Calculated properties

With an optimally tuned hybrid (PBE-based, with a spin-orbit correction), we obtain for RbGeBr3 in R3m an offset of the lowest direct gap above the band gap, calculated with the optimally tuned hybrid of 0.00 eV.